Calculated properties

HSE06 hybrid DFT predicts that interstitial Si in La2Si2O7 [P1] (remark: further charges may be stable) has a (2+/4+) thermodynamic transition level above the valence band edge of 3.45 eV, a (2+/4+) thermodynamic transition level below the conduction band edge of 2.71 eV, a (+/2+) thermodynamic transition level above the valence band edge of 4.67 eV, a (+/2+) thermodynamic transition level below the conduction band edge of 1.49 eV, a (0/+) thermodynamic transition level above the valence band edge of 4.72 eV and a (0/+) thermodynamic transition level below the conduction band edge of 1.44 eV. DD-RSH-CAM predicts that interstitial lithium in Li₂CN₂ [I4/mmm, #139] (remark: further charges may be stable) has a (0/+) thermodynamic transition level above the valence band edge of 5.64 eV and a (0/+) thermodynamic transition level below the conduction band edge of 1.26 eV. DD-RSH-CAM gives a hydrogen interstitial defect in ordered SiSe₁.₅S₀.₅ [Cm, #8] a (-/+) thermodynamic transition level above the valence band edge of 2.30 eV and a (-/+) thermodynamic transition level below the conduction band edge of 1.36 eV. HSE06 hybrid DFT predicts that K on Ba's site in BaSn2O3 [C2/c] has a (-/0) thermodynamic transition level above the valence band edge of 0.04 eV and a (-/0) thermodynamic transition level below the conduction band edge of 1.69 eV. r²SCAN with HSE06 band edges gives a hydrogen interstitial defect in KZn₄P₃ [R3̄m, #166] a (-/+) thermodynamic transition level above the valence band edge of 0.75 eV and a (-/+) thermodynamic transition level below the conduction band edge of 0.45 eV. DD-RSH-CAM predicts that a fluorine vacancy in BaAgTeF [P4/nmm, #129] has a (0/+) thermodynamic transition level above the valence band edge of 1.88 eV, a (0/+) thermodynamic transition level below the conduction band edge of 1.23 eV, a (-/0) thermodynamic transition level above the valence band edge of 3.05 eV and a (-/0) thermodynamic transition level below the conduction band edge of 0.06 eV. r²SCAN+rVV10 with HSE06 band edges predicts that interstitial fluorine in SnPO₃F [P2₁/c, #14] has a (-/+) thermodynamic transition level above the valence band edge of 1.62 eV and a (-/+) thermodynamic transition level below the conduction band edge of 2.84 eV. DD-RSH-CAM predicts that a strontium-on-rubidium substitution in B1 RbH has a (0/+) thermodynamic transition level above the valence band edge of 5.61 eV and a (0/+) thermodynamic transition level below the conduction band edge of 0.13 eV. PBE0 gives a hafnium-on-aluminum substitution complexed with a fluorine-on-oxygen substitution in θ-Al₂O₃ a (0/2+) thermodynamic transition level above the valence band edge of 5.23 eV, a (-/0) thermodynamic transition level above the valence band edge of 5.73 eV and a (2-/-) thermodynamic transition level above the valence band edge of 6.47 eV. r²SCAN with HSE06 band edges gives a lithium-on-zinc substitution in LaZnPO [P4/nmm, #129] a (-/0) thermodynamic transition level above the valence band edge of 0.02 eV and a (-/0) thermodynamic transition level below the conduction band edge of 1.42 eV. HSE06 hybrid DFT predicts that a copper vacancy in BaYCuTe₃ [Cmcm, #63] has a (-/0) thermodynamic transition level above the valence band edge of 0.02 eV and a (-/0) thermodynamic transition level below the conduction band edge of 1.14 eV. r²SCAN+rVV10 with HSE06 band edges predicts that antisite tellurium on the antimony sublattice in BiSb₃Te₆ [Cm, #8] (crystallographic site 2a located at 0.5, 0, 0.5) has a (0/+) thermodynamic transition level above the valence band edge of 0.39 eV, a (0/+) thermodynamic transition level below the conduction band edge of 0.12 eV, a (-/0) thermodynamic transition level above the valence band edge of 0.46 eV and a (-/0) thermodynamic transition level below the conduction band edge of 0.06 eV. HSE06 hybrid DFT predicts that a calcium vacancy in ordered Ca₃BiAs₀.₅P₀.₅ [P2₁/c, #14] (4e site (0.36, 0.2, 0.05)) (remark: further charges may be stable) has a (2+/3+) thermodynamic transition level above the valence band edge of 0.01 eV, a (2+/3+) thermodynamic transition level below the conduction band edge of 1.36 eV, a (2-/2+) thermodynamic transition level above the valence band edge of 0.52 eV and a (2-/2+) thermodynamic transition level below the conduction band edge of 0.85 eV. r²SCAN+rVV10 with HSE06 band edges predicts that a hydrogen interstitial defect in sulvanite Cu₃NbTe₄ [P4̄3m, #215] has a (0/+) thermodynamic transition level above the valence band edge of 0.59 eV, a (0/+) thermodynamic transition level below the conduction band edge of 0.93 eV, a (-/0) thermodynamic transition level above the valence band edge of 0.89 eV and a (-/0) thermodynamic transition level below the conduction band edge of 0.63 eV. HSE06 hybrid DFT gives antisite selenium on the silicon sublattice in SiSe₂ [I4̄2d, #122] a (2-/-) thermodynamic transition level above the valence band edge of 2.40 eV and a (2-/-) thermodynamic transition level below the conduction band edge of 0.88 eV. HSE06 hybrid DFT predicts that a chlorine-on-oxygen substitution in Sr₂In₂O₅ [C2/m, #12] (crystallographic site 2a located at 0, 0, 0) has a (0/+) thermodynamic transition level above the valence band edge of 3.01 eV and a (0/+) thermodynamic transition level below the conduction band edge of 0.02 eV. HSE06 hybrid DFT gives a selenium vacancy complexed with an aluminum-on-zinc substitution in zinc blende ZnSe (remark: the host may rearrange around Al_Zn–v_Se(-1)) a (-/+) thermodynamic transition level above the valence band edge of 1.97 eV and a (-/+) thermodynamic transition level below the conduction band edge of 0.44 eV. DD-RSH-CAM gives a hydrogen interstitial defect in BaSnS₃ [Pnma, #62] (remark: further charges may be stable) a (0/+) thermodynamic transition level above the valence band edge of 1.92 eV, a (0/+) thermodynamic transition level below the conduction band edge of 0.10 eV, a (-/0) thermodynamic transition level above the valence band edge of 1.97 eV and a (-/0) thermodynamic transition level below the conduction band edge of 0.06 eV. HSE06 hybrid DFT predicts that interstitial In in SrIn2Se4 [Fddd] has a (+/3+) thermodynamic transition level above the valence band edge of 0.45 eV and a (+/3+) thermodynamic transition level below the conduction band edge of 2.10 eV. DD-RSH-CAM gives a molybdenum-on-arsenic substitution in Zn₄O(AsO₄)₂ [P2₁/c, #14] (4e site (0.34, 0.5, 0.73)) (remark: further charges may be stable) a (0/+) thermodynamic transition level above the valence band edge of 4.22 eV and a (0/+) thermodynamic transition level below the conduction band edge of 1.50 eV. r²SCAN+rVV10 with HSE06 band edges predicts that an arsenic-on-tellurium substitution in Cs₂Te₃ [Cmc2₁, #36] (crystallographic site 4a located at 0, 0.28, 0.65) has a (0/+) thermodynamic transition level above the valence band edge of 0.16 eV, a (0/+) thermodynamic transition level below the conduction band edge of 1.00 eV, a (-/0) thermodynamic transition level above the valence band edge of 1.13 eV and a (-/0) thermodynamic transition level below the conduction band edge of 0.03 eV. r²SCAN with HSE06 band edges predicts that an aluminum vacancy in ordered AgAlSe₁.₅S₀.₅ [C2, #5] has a (3-/2-) thermodynamic transition level above the valence band edge of 1.79 eV and a (3-/2-) thermodynamic transition level below the conduction band edge of 0.71 eV. HSE06 hybrid DFT gives interstitial P in 2H-WSe2 [P63/mmc] a (-/0) thermodynamic transition level above the valence band edge of 0.42 eV and a (-/0) thermodynamic transition level below the conduction band edge of 1.10 eV. HSE06 hybrid DFT gives interstitial oxygen in Mg₃(BO₃)₂ [Pnnm, #58] a (0/+) thermodynamic transition level above the valence band edge of 0.90 eV, a (0/+) thermodynamic transition level below the conduction band edge of 6.36 eV, a (2-/0) thermodynamic transition level above the valence band edge of 3.41 eV and a (2-/0) thermodynamic transition level below the conduction band edge of 3.85 eV. r²SCAN with HSE06 band edges gives a bromine-on-sulfur substitution in PbFCl-type NdSF (remark: further charges may be stable; 4f levels left out) a (0/+) thermodynamic transition level above the valence band edge of 2.13 eV and a (0/+) thermodynamic transition level below the conduction band edge of 0.02 eV. r²SCAN with HSE06 band edges gives interstitial oxygen in Li₅TaO₅ [C2/m, #12] a (+/2+) thermodynamic transition level above the valence band edge of 0.76 eV, a (+/2+) thermodynamic transition level below the conduction band edge of 4.61 eV, a (0/+) thermodynamic transition level above the valence band edge of 1.14 eV, a (0/+) thermodynamic transition level below the conduction band edge of 4.23 eV, a (-/0) thermodynamic transition level above the valence band edge of 1.38 eV and a (-/0) thermodynamic transition level below the conduction band edge of 3.98 eV. r²SCAN+rVV10 with HSE06 band edges predicts that Te on Sb's site in LaSbS2Br2 [P21/c] (site 4e at 0.23 0.05 0.96) has a (0/+) thermodynamic transition level above the valence band edge of 1.53 eV, a (0/+) thermodynamic transition level below the conduction band edge of 1.46 eV, a (-/0) thermodynamic transition level above the valence band edge of 1.75 eV and a (-/0) thermodynamic transition level below the conduction band edge of 1.24 eV. r²SCAN+rVV10 with HSE06 band edges gives a sulfur vacancy in BiScS₃ [P2₁/m, #11] (2e site (0.73, 0.25, 0.97)) (remark: further charges may be stable) a (0/2+) thermodynamic transition level above the valence band edge of 0.68 eV and a (0/2+) thermodynamic transition level below the conduction band edge of 1.13 eV. r²SCAN with HSE06 band edges predicts that a cobalt-on-indium substitution in orthorhombic LaInO₃ has a (2+/3+) thermodynamic transition level above the valence band edge of 0.28 eV, a (2+/3+) thermodynamic transition level below the conduction band edge of 4.02 eV, a (+/2+) thermodynamic transition level below the conduction band edge of 3.61 eV, a (0/+) thermodynamic transition level above the valence band edge of 1.50 eV and a (0/+) thermodynamic transition level below the conduction band edge of 2.81 eV. HSE06 hybrid DFT predicts that interstitial tungsten in 2H-WS₂ has a (2+/3+) thermodynamic transition level above the valence band edge of 0.18 eV, a (2+/3+) thermodynamic transition level below the conduction band edge of 1.41 eV, a (+/2+) thermodynamic transition level above the valence band edge of 0.76 eV, a (+/2+) thermodynamic transition level below the conduction band edge of 0.83 eV, a (0/+) thermodynamic transition level above the valence band edge of 1.14 eV and a (0/+) thermodynamic transition level below the conduction band edge of 0.44 eV. r²SCAN with HSE06 band edges gives Na vacancy in NaErS2 [R-3m] (remark: further charges may be stable; 4f levels left out) a (-/0) thermodynamic transition level above the valence band edge of 0.30 eV and a (-/0) thermodynamic transition level below the conduction band edge of 2.95 eV. HSE06 hybrid DFT predicts that a chromium-on-lanthanum substitution in amorphous O-La (40 at.% La, balance O) (arithmetic mean over sites) (remark: this method failed its lab check; a learned potential made the glass) has a (-/0) thermodynamic transition level above the valence band edge of 3.16 eV and a (-/0) thermodynamic transition level below the conduction band edge of 1.60 eV.